{"compound": "skinnerite (Cu3SbS3)", "method": "r2SCAN", "DOS-weighted average of E − E_VBM over occupied S 3p states [eV]": -4.30}